First-principles data

r2SCAN run on Ga2Zn3Y2 (C2/m, no. 12) finished: energy above hull = 64 meV/atom, cohesive energy = 3.16 eV/atom, states at Fermi level = 0.38 per eV per atom, unenhanced Sommerfeld coefficient = 6.30 mJ/(mol K²), density = 6.41 g/cm³
r2SCAN run on AlMn6Si (P4/mmm, no. 123) finished: energy above hull = 48 meV/atom, cohesive energy = 3.64 eV/atom, states at Fermi level = 0.46 per eV per atom, unenhanced Sommerfeld coefficient = 8.72 mJ/(mol K²), density = 6.11 g/cm³
r2SCAN run on MoHf2C3 (P-3m1, no. 164) finished: energy above hull = 79 meV/atom, cohesive energy = 7.58 eV/atom, states at Fermi level = 0.21 per eV per atom, unenhanced Sommerfeld coefficient = 3.00 mJ/(mol K²), density = 11.6 g/cm³, formation energy with spin-orbit coupling = -0.708 eV/atom
r2SCAN+rVV10 run on amorphous zinc gallium germanium oxide (Ga/(Zn+Ga+Ge) = 0.29, Ge/(Zn+Ga+Ge) = 0.29) (remark: a learned potential made the glass) finished: vibrational entropy at 300 K = 2.47 k_B per atom, zero-point energy = 69.3 meV/atom